CsKHg2Sb2 in No. 164 / HSE06 / computed fundamental gap including spin–orbit effects: 0.27 eV
cubic SrTiO3(100) covered by monoclinic Ta2O5(110) / r2SCAN+rVV10 with HSE06 band edges / ΔE_v (Ta2O5 relative to SrTiO3): -0.27 eV / ΔE_c (Ta2O5 relative to SrTiO3): 1.08 eV
KNaThF6 (0001) in No. 147, terminated by K over 3 F / r2SCAN / surface energy σ: 0.21 J/m²
amorphous Al0.61Zr0.3Si0.09O1.695 / r2SCAN with HSE06's shift (remark: a learned potential made the glass) / computed E_g (Tauc): 5.552 eV / refractive index at 633 nm: 1.834
PdCuAl2 in No. 123 / HSE06 / C13: 133.1 GPa / C33: 177.0 GPa / C44: 100.5 GPa / VRH Poisson's ratio: 0.335 / v_L (polycrystal): 5.684 km/s / transverse wave speed c_T in a polycrystalline solid: 2.834 km/s
TaRuRhZn in No. 216 / r2SCAN / bare conduction-electron plasma energy E_p: 1.85 eV / lowest plasmon energy ħω_pl: 15.87 eV / solar absorptivity of the opaque material: 46 % / T_vis of a 10 nm film: 20 % / ⟨ε_2^inter⟩ (800–2500 nm): 31
Nb3Mn2Si3 in No. 63 / r2SCAN / average formation energy E_f for a vacancy set: 1.68 eV
Cu3RhF8 in No. 1 / r2SCAN+U / J_s: 0.15 T
Sr3In8Al3 in No. 71 / r2SCAN / σ_abs/V for a small spherical nanoparticle in water at λ = 400–700 nm: 11 μm²/μm³ / σ_abs/V for a small spherical nanoparticle in water at λ = 700–1350 nm: 3.8 μm²/μm³
Gd3Cu4Sn4 in No. 71 / r2SCAN / heat of formation: -0.54 eV/atom
NdCuTe2 in No. 14 / HSE06 (remark: 4f levels left out) / computed direct band gap: 1.13 eV / computed fundamental gap including spin–orbit effects: 0.91 eV
C10H5Cl2NO2 in No. 2 / r2SCAN+rVV10 / electron effective mass: 11.00 m0
Cu2ZnSn0.625Ge0.375S4 in No. 82, random-alloy phase / r2SCAN / heat of formation: -0.57 eV/atom
trigonal tellurium in No. 152 / revTPSS / computed direct band gap: 0.11 eV; vs experiment: band gap = 0.33 eV (0 K)
Pb2FeOsO6 (11-20) in No. 146 / r2SCAN / surface energy σ: 0.82 J/m²
In2AsP(001) with a Tl overlayer / r2SCAN with HSE06 band edges (remark: this method failed a lab check: a barrier's change between two contacts on one III–V crystal; this method failed a lab check: a barrier's change between two nitrides or other such compounds on Si or Ge) / barrier height Φ_Bn: 0.19 eV / barrier height Φ_Bp: 0.56 eV